Pt3B2 [R-3c], (10-11) surface plane, terminated by Pt over B
functional: r2SCAN
outer atoms move out from slab middle (Pt): -0.50 Å

AuIn2 [P21/m], (100) surface, ending in In over In, Au, Au, In, In, In, In and Au
functional: r2SCAN
outer atoms move out from slab middle (In): -0.56 Å

ZrPN3 [C2/c], (110) surface, ending in N over Zr
functional: r2SCAN
outer atoms move out from slab middle (N): -0.02 Å

Ba3LaIrO6 [R-3c], (01-12) surface plane, terminated by a half layer of BaLa over O
functional: r2SCAN
remark: The ionisation energy lies outside the usual range, so it may be wrong
outer atoms move out from slab middle (Ba): -0.13 Å
outer atoms move out from slab middle (La): -0.04 Å

CaAl2Si2-type BaMg2As2, (0001) surface plane, terminated by Mg over As
functional: r2SCAN+rVV10
outer atoms move out from slab middle (Mg): -0.15 Å

SrSi2B2O8 [Pnma], (001) surface, ending in 2 Si over 3 O
functional: r2SCAN
outer atoms move out from slab middle (Si): -0.92 Å

BiSb2Te4 [R-3m], (0001) surface plane, terminated by Te over Sb
functional: r2SCAN+rVV10
outer atoms move out from slab middle (Te): 0.01 Å

ScPdGa2 [Cmcm], (110) surface plane, terminated by Sc over Pd
functional: r2SCAN
outer atoms move out from slab middle (Sc): -0.31 Å

MgPdSi [P2_1/c], (010) surface plane, terminated by MgPdSi over MgPdSi
functional: r2SCAN
outer atoms move out from slab middle (Pd): -0.31 Å
outer atoms move out from slab middle (Mg): -0.14 Å
outer atoms move out from slab middle (Si): 0.00 Å

CdIn4Sb4S [R3m], (11-20) surface plane, terminated by CdIn4Sb4S over CdIn4Sb4S
functional: r2SCAN+rVV10
outer atoms move out from slab middle (Sb): 0.38 Å
outer atoms move out from slab middle (S): -0.46 Å
outer atoms move out from slab middle (Cd): -0.86 Å

La2Rh2Ga [Cmce], (010) surface plane, terminated by La over Rh
functional: r2SCAN
outer atoms move out from slab middle (La): 0.10 Å

zirconium trisulfide (ZrS3) [Cmcm], (170) surface plane, terminated by S over S, S, Zr, S and Zr
functional: r2SCAN+rVV10
outer atoms move out from slab middle (S): 0.00 Å

Hf2Pd2InSb [I-42d], (101) surface plane, terminated by a half layer of Pd over HfSb
functional: r2SCAN
outer atoms move out from slab middle (Pd): -0.17 Å

Rh7Bi4S4 [C2/m], (001) surface plane, terminated by a half layer of Rh over Rh and 2 S
functional: r2SCAN
outer atoms move out from slab middle (Rh): -1.48 Å

Cs2Li3GaO4 [Ibam], (001) surface, ending in half a plane of Cs over 2 O
functional: r2SCAN
outer atoms move out from slab middle (Cs): -0.36 Å

Mg2AuAl [P6_3/mmc], (10-10) surface plane, terminated by a half layer of Al over Mg2Au
functional: r2SCAN
outer atoms move out from slab middle (Al): -0.17 Å